Calculated properties

r²SCAN+rVV10 predicts that the GaP(100) (F4̄3m)/InGaP₂(001) (P4̄m2) [zincblende (100)] heterojunction, coincidence cell 3 (remark: not checked against measurements) has a VBO (GaP − InGaP₂) of -0.13 eV and a CBO (GaP − InGaP₂) of 0.26 eV.
r²SCAN+rVV10 with HSE06 band edges gives I-42d CuGaTe2(110) on Fm-3m CaSe(100) a VBO (CuGaTe₂ − CaSe) of 1.43 eV and a CBO (CuGaTe₂ − CaSe) of -0.22 eV.
r²SCAN+rVV10 with HSE06 band edges gives F-43m BAs(110) on P4mm BaTiO3(110) a VBO (BAs − BaTiO₃) of 3.12 eV and a CBO (BAs − BaTiO₃) of 1.59 eV.
r²SCAN+rVV10 with HSE06 band edges predicts that the BN(100) (F4̄3m)/ZnP₂(001) (P4₃2₁2) heterojunction has a VBO (BN − ZnP₂) of -2.12 eV and a CBO (BN − ZnP₂) of 1.55 eV.
r²SCAN+rVV10 with HSE06 band edges predicts that the NaI(100) (Fm3̄m)/Li₂AgSb(110) (F4̄3m) heterojunction has a VBO (NaI − Li₂AgSb) of -3.78 eV and a CBO (NaI − Li₂AgSb) of 0.0275 eV.
r²SCAN+rVV10 with HSE06 band edges gives the Si₃N₄(101̄0) (P31c)/CaF₂(110) (Fm3̄m) heterojunction a VBO (Si₃N₄ − CaF₂) of 3.79 eV and a CBO (Si₃N₄ − CaF₂) of 0.44 eV.
r²SCAN+rVV10 with HSE06 band edges gives the CdS(101̄0) (P6₃mc)/ThOSe(001) (P4/nmm) heterojunction a VBO (CdS − ThOSe) of -0.450 eV and a CBO (CdS − ThOSe) of 0.430 eV.
r²SCAN+rVV10 with HSE06 band edges predicts that the CaI₂(0001) (P3̄m1)/Se(101̄0) (P3₁21) heterojunction has a VBO (CaI₂ − Se) of -1.40 eV and a CBO (CaI₂ − Se) of 1.30 eV.
DFT-HSE06 gives the MgSiAs₂(001) (I4̄2d)/AlAs(100) (F4̄3m) heterojunction, coincidence cell 2 (remark: not checked against measurements) a VBO (MgSiAs₂ − AlAs) of 0.27 eV and a CBO (MgSiAs₂ − AlAs) of 0.05 eV.
r²SCAN+rVV10 with HSE06 band edges predicts that P-4m2 Ga2AsP(001) [zincblende (100)] on C2/m AlNbO4(001) has a VBO (Ga₂AsP − AlNbO₄) of 4.10 eV and a CBO (Ga₂AsP − AlNbO₄) of 0.74 eV.
r²SCAN+rVV10 with HSE06 band edges predicts that the Ga₂O₃(011̄2) (R3̄c)/4H SiC(112̄0) heterojunction has a VBO (Ga₂O₃ − SiC) of -2.31 eV and a CBO (Ga₂O₃ − SiC) of -0.820 eV.
r²SCAN+rVV10 with HSE06 band edges predicts that the BiOF(001) (P4/nmm)/BaSnF₆(101̄0) (R3̄) heterojunction has a VBO (BiOF − BaSnF₆) of 3.37 eV.
r²SCAN+rVV10 with HSE06 band edges gives the CdS(111)A (F4̄3m)/InSe(0001) (P6̄m2) heterojunction a VBO (CdS − InSe) of 0.24 eV and a CBO (CdS − InSe) of 1.25 eV.
r²SCAN+rVV10 with HSE06 band edges predicts that Amm2 BaTiO3(100) on I-42d CdSnP2(110), fit 3 has a VBO (BaTiO₃ − CdSnP₂) of -2.03 eV and a CBO (BaTiO₃ − CdSnP₂) of 0.282 eV.
r²SCAN+rVV10 with HSE06 band edges gives the SnSe(010) (Cmcm)/SnO₂(110) (P4₂/mnm) heterojunction, coincidence cell 3 a VBO (SnSe − SnO₂) of 3.28 eV and a CBO (SnSe − SnO₂) of 0.921 eV.
r²SCAN+rVV10 with HSE06 band edges gives F-43m CdTe(100) on Pa-3 MgSe2(100) a VBO (CdTe − MgSe₂) of 0.369 eV and a CBO (CdTe − MgSe₂) of -1.01 eV.